DFT results

EAM (force field) predicts that TiTa2Mo3 in Cmm2 has a bulk modulus of 200 GPa.
r²SCAN+rVV10 gives Na3ScBr6 in P-31c a bulk modulus of 20 GPa.
r²SCAN+U predicts that Cu₃Cr₂O₈ in P1̄, #2 has a bulk modulus of 82 GPa.
r²SCAN+U gives SrMn₃O(PO₄)₃ in P2₁/m, #11 a bulk modulus of 86 GPa.
r²SCAN+rVV10 predicts that PdTe4 in Pmna has a bulk modulus of 41 GPa.
r2SCAN predicts that Ti2MoPb in P4/mmm has a bulk modulus of 138 GPa.
r2SCAN gives ScZrCo₂ in Fm3̄m, #225 a bulk modulus of 122 GPa.
r2SCAN gives Zr₂Si in I4/mcm, #140 a bulk modulus of 132 GPa.
r²SCAN+D4 predicts that KLa₇Pt₂Rh₂Te₆ in P3̄m1, #164 has a bulk modulus of 57 GPa.
r2SCAN gives MoSi in P4/nmm, #129 a bulk modulus of 234 GPa.
r2SCAN gives Ag₆Zn₇ in R3̄m, #166 a bulk modulus of 103 GPa.
r2SCAN gives Ba₅Rh₂ in C2/c, #15 a bulk modulus of 18 GPa.